Simulation summary

Q: What does r2SCAN give for monoclinic Zr₂Au₄Cd₃ [No. 12]?
A: The unit cell volume (Z = 2) is 348.7 Å³ and the volume per atom is 19.37 Å³.

Task: estimate the rev-vdW-DF2 result for tetragonal LiPO₂F₂ [No. 113].
Answer: unit cell volume (12 atoms) 160.1 Å³

Task: estimate the PBEsol result for B2 TiRu.
Answer: unit cell volume (Z = 1) 28.24 Å³

Q: What does r2SCAN give for rhombohedral CdHg₂ZnTe₄ [No. 160]?
A: The unit cell volume (hexagonal axes) is 808.5 Å³ and the number of formula units Z is 3.

Task: estimate the r2SCAN result for half-Heusler GdPdSb.
Answer: unit cell volume 290.2 Å³, number of atoms in the cell 12 and volume per atom 24.18 Å³

Task: estimate the r2SCAN result for LaRuGeN [P4/nmm].
Answer: unit cell volume (8 atoms) 139.4 Å³ and volume per atom 17.42 Å³

Task: estimate the r2SCAN result for orthorhombic CsPd₄As₂ [No. 65].
Answer: unit cell volume 309.1 Å³ and number of formula units Z 2

Task: estimate the r2SCAN result for tetragonal Cs₂KRbCa₄Sb₄ [No. 107].
Answer: unit cell volume 1009 Å³ and number of formula units Z 2

Task: estimate the PBEsol result for orthorhombic Mg₅In [No. 38].
Answer: unit cell volume (Z = 2) 267.8 Å³

Q: What does HSE06+D3 give for rhombohedral BSe [No. 166]?
A: The unit cell volume (hexagonal axes) is 196.7 Å³, the number of atoms in the cell is 12 and the volume per atom is 16.39 Å³.

Task: estimate the EAM (force field) result for TaW8 [I4/mmm].
Answer: unit cell volume (Z = 2) 288.6 Å³

Task: estimate the r2SCAN+rVV10 result for monoclinic Hg₂Cr₂TaSe₆ [No. 12].
Answer: unit cell volume (Z = 2) 535.9 Å³

Q: What does r2SCAN give for orthorhombic Y₄ZnSi₃ [No. 25]?
A: The unit cell volume (8 atoms) is 178.6 Å³.

Task: estimate the r2SCAN+rVV10 result for rhombohedral Cu₃NpBr₈ [No. 166].
Answer: unit cell volume (hexagonal axes, 36 atoms) 944.3 Å³

Task: estimate the r2SCAN result for CeCo2Ge2 [I4/mmm].
Answer: unit cell volume (Z = 2) 165.4 Å³

Q: What does PBEsol+D3(BJ) give for rhombohedral CsIF₆ [No. 166]?
A: The unit cell volume (hexagonal axes) is 462.6 Å³, the number of formula units Z is 3 and the volume per atom is 19.27 Å³.

Q: What does r2SCAN give for tetragonal BaAgPS₄ [No. 82]?
A: The unit cell volume (Z = 2) is 353.2 Å³.

Q: What does LDA give for orthorhombic BaSrSn₂Se₆ [No. 38]?
A: The unit cell volume is 522.6 Å³, the number of formula units Z is 2 and the volume per atom is 26.13 Å³.

Q: What does r2SCAN give for orthorhombic LiMgNi₄B₃ [No. 21]?
A: The unit cell volume (36 atoms) is 352.4 Å³ and the volume per atom is 9.790 Å³.

Task: estimate the r2SCAN result for Mg3Cu4Al2 [C2/m].
Answer: unit cell volume (Z = 4) 537.8 Å³

Task: estimate the r2SCAN result for NaSbS2 [C2].
Answer: unit cell volume 385.6 Å³, number of atoms in the cell 16 and volume per atom 24.10 Å³

Q: What does r2SCAN give for monoclinic MgWN₂ [No. 11]?
A: The unit cell volume is 79.84 Å³ and the number of formula units Z is 2.

Q: What does r2SCAN+rVV10 give for K2PdC2 [P-3m1]?
A: The unit cell volume (5 atoms) is 116.6 Å³ and the volume per atom is 23.33 Å³.

Q: What does r2SCAN give for tetragonal YPd₉Ga₂ [No. 123]?
A: The unit cell volume (12 atoms) is 186.2 Å³ and the volume per atom is 15.52 Å³.

Q: What does r2SCAN give for rhombohedral SmPdCu₄ [No. 160]?
A: The unit cell volume (hexagonal axes, 18 atoms) is 274.3 Å³.

Task: estimate the r2SCAN+rVV10 result for wurtz-stannite Ag2HgGeS4 [Pmn21].
Answer: unit cell volume 363.5 Å³, number of atoms in the cell 16 and volume per atom 22.72 Å³

Q: What does MACE-MPA-0 (machine-learned potential) give for monoclinic SnGe₃Se₂Te₂ [No. 12]?
A: The unit cell volume (16 atoms) is 415.4 Å³.

Task: estimate the r2SCAN result for epsilon-TiO.
Answer: unit cell volume 61.95 Å³ and number of formula units Z 3

Q: What does r2SCAN give for triclinic HgAlF₄ [No. 2]?
A: The unit cell volume is 179.0 Å³ and the number of formula units Z is 2.

Q: What does MACE-MPA-0 (machine-learned potential) give for La4Co2Cu [R-3m]?
A: The unit cell volume (hexagonal axes) is 523.7 Å³, the number of formula units Z is 3 and the volume per atom is 24.94 Å³.

Q: What does r2SCAN give for trigonal La₂C₂Cl [No. 152]?
A: The unit cell volume is 313.6 Å³ and the number of atoms in the cell is 15.

Q: What does r2SCAN+U+rVV10 give for tetragonal BaFeI₄ [No. 98]?
A: The unit cell volume is 1111 Å³ and the number of formula units Z is 4.